First-principles data

r2SCAN+rVV10 shifted to the HSE06 gap gives C2H6N8O3Pb in P21/c, No. 14 an index of refraction for 589 nm light polarized perpendicular to the bc-plane of 1.60, a refractive index nb at 589 nm of 1.88 and a c-axis refractive index at 589 nm of 1.96.